First-principles data

Compound, Space group, System, Functional, Remark, Result
Na₂ZnGe, "Cmcm, orthorhombic", -, r²SCAN + spin-orbit coupling, "The undoped crystal's own electrons and holes change the coefficient by 10 μV/K or more up to 10²⁰ per cm³ at 300 K, up to 10²⁰ at 600 K and up to 10²⁰ at 900 K, and the second set's often at heavier doping and lower temperature too. Those values, of which some even have their sign reversed, hang on the overlap, and on giving electrons and holes the same relaxation time. r2SCAN can close a real gap. HSE06 gives these bands no gap", intrinsic c-axis conductivity normalised by the relaxation time τ at 300 K 18 ×10¹⁸ per Ω m s; intrinsic c-axis conductivity normalised by the relaxation time τ at 600 K 25 ×10¹⁸ per Ω m s; intrinsic c-axis conductivity normalised by the relaxation time τ at 900 K 34 ×10¹⁸ per Ω m s
Y₄BiSb₂As, "P2/m, monoclinic", -, r²SCAN+rVV10, -, shear modulus μ 43.1 GPa; E 107 GPa; Poisson ratio 0.24; ρ 6.40 g/cc; hydrostatic bulk modulus 68.0 GPa; universal anisotropic index 0.94
Ag3Mg2PtO6, C2/m, -, r²SCAN, -, formation enthalpy -1.29 eV atom⁻¹
FrTlO, "C2/m, monoclinic", -, r²SCAN+rVV10, -, O quadrupolar coupling constant C_Q (absolute value) 1.48 MHz; highest O NQR frequency 0.429 MHz
MgSb₂F₁₂, "P1̄, triclinic", -, r²SCAN+rVV10, -, rms displacement u_rms of F along [100] at T = 298 K 0.128 angstrom; r.m.s. amplitude of vibration of fluorine parallel to the b axis at 298 K 0.124 angstrom; r.m.s. amplitude of thermal vibration of F along the c-axis at T = 298 K 0.132 angstrom
La2Ni3ZnSi4, P-4m2, -, r²SCAN, -, volume-normalised absorption cross-section of a small spherical particle in water over 400–700 nm 16 μm²/μm³; volume-normalised absorption cross-section of a small spherical particle in water over 700–1350 nm 7.8 μm²/μm³
Mg14CoMnO16, P4/mmm, at 300 K, r²SCAN+U, -, frequency at which the normalised accumulated lattice thermal conductivity reaches 50% 93 1/cm; frequency at which the normalised accumulated lattice thermal conductivity reaches 90% 313 1/cm
C3H10Cl5Hg2N, P-1, -, r²SCAN+rVV10, -, occupation n_2p per C atom 3.1; centre of gravity of the occupied C 2p states with respect to the top of the valence band -4.36 eV; occupation n_3p per Cl atom 5.6; centre of gravity of the occupied Cl 3p states with respect to the top of the valence band -1.34 eV